Within DFT-PBEsol, TaWMo2 intermetallic (Fm-3m, #225) is found to have a conventional cell volume (Z = 4) of 254.0 Å³ and a volume per atom of 15.87 Å³.

Within DFT (r2SCAN), Lu2Co2P2N (C2/m) is found to have a cell volume V of 191.0 Å³, a number of atoms in the cell of 14 and a volume per atom of 13.64 Å³.

Ta3Co intermetallic (P4/mmm, #123) was studied in DFT (r2SCAN), where its volume of the unit cell equals 64.13 Å³, its number of formula units Z equals 1 and its volume per atom equals 16.03 Å³.

Within DFT-PBEsol, potassium aluminum sulfide (KAlS2) (I-42d, #122) is found to have a unit cell volume (Z = 4) of 393.7 Å³.

Within rev-vdW-DF2, Pt4S3Se5 (P3m1, #156) is found to have a unit cell volume of 235.7 Å³ and a number of formula units Z of 1.

Within r²SCAN+rVV10, Ag3Br3Cl2 (Cm, #8) is found to have a conventional cell volume (Z = 4) of 851.8 Å³.

Within DFT (r2SCAN), SrCuBS4 (I4/mcm, #140) is found to have a volume of the conventional unit cell (Z = 4) of 622.4 Å³.

BeZnSi2As4 (I-4) was studied in DFT (r2SCAN), where its cell volume V (Z = 2) equals 322.9 Å³.

Within r²SCAN+rVV10, tetraindium tritelluride (Pnnm, #58) is found to have a volume of the unit cell of 898.5 Å³ and a number of atoms in the cell of 28.

Within BEEF-vdW, elemental sulfur (Cmme, #67) is found to have a volume of the conventional unit cell of 231.8 Å³ and a number of atoms in the cell of 8.

Sc2Ag2Ti2Se5S3 (Cm, #8) was studied in DFT (r2SCAN), where its volume of the unit cell equals 628.2 Å³ and its number of formula units Z equals 2.

Within vdW-DF-C09, Pt2Mo-type VNi2 is found to have a unit cell volume (Z = 2) of 65.96 Å³.

lanthanum palladium germanide (La3Pd2Ge4) (C2/m, #12) was studied in DFT (r2SCAN), where its cell volume V (Z = 2) equals 419.6 Å³.

Within DFT-PBEsol, ordered Cd0.75Hg0.25S0.5Te0.5 (R3m, #160) is found to have a cell volume (hexagonal axes, 24 atoms) of 703.6 Å³.

PbAt2 (R-3m, #166) was studied in rVV10, where its unit-cell volume (hexagonal axes) equals 407.8 Å³ and its number of formula units Z equals 3.

Si2PN3 (P21, #4) was studied in MACE-MPA-0 (machine-learned potential), where its unit cell volume equals 135.6 Å³ and its number of atoms in the cell equals 12.

Within DFT (r2SCAN), Ti2NbAu2B4 (P-3m1) is found to have a cell volume V (Z = 1) of 106.3 Å³.

rocksalt gallium mononitride was studied in DFT-PBEsol, where its cell volume V equals 75.30 Å³ and its number of atoms in the cell equals 8.

Within DFT (r2SCAN), liebenbergite (dinickel orthosilicate) is found to have a conventional cell volume of 281.4 Å³ and a number of atoms in the cell of 28.

sodium calcium holmium hydride (NaCaHoH6) (P-6, #174) was studied in DFT (r2SCAN), where its unit cell volume equals 100.4 Å³ and its number of formula units Z equals 1.

barium indium bismuth oxide (Ba2InBiO6) (Fm-3m, #225) was studied in MACE-MPA-0+D3(BJ) (machine-learned potential), where its conventional cell volume (Z = 4) equals 621.6 Å³ and its volume per atom equals 15.54 Å³.

Within vdW-DF-cx, Tl4As3Bi (Amm2) is found to have a volume of the conventional unit cell of 542.8 Å³ and a number of atoms in the cell of 16.

iridium silicide (IrSi2) (Fm-3m, #225) was studied in DFT (r2SCAN), where its unit cell volume equals 182.8 Å³ and its number of atoms in the cell equals 12.

Within DFT-PBEsol, Cu3Ga intermetallic (I4/mmm, #139) is found to have a unit cell volume of 96.08 Å³ and a number of formula units Z of 2.